Calculated properties

MgS (F-43m) by PBE → unit-cell volume (8 atoms) 184.4 Å³
tetragonal Ti3SrBa2O9 (P4mm) by revPBE → unit cell volume (Z = 1) 200.8 Å³
tetragonal ZrAsF (P4/nmm) by r²SCAN+rVV10 → cell volume 117.8 Å³, number of formula units Z 2
orthorhombic Ta3Ti2B6 (Cmmm) by r2SCAN → cell volume (Z = 2) 227.5 Å³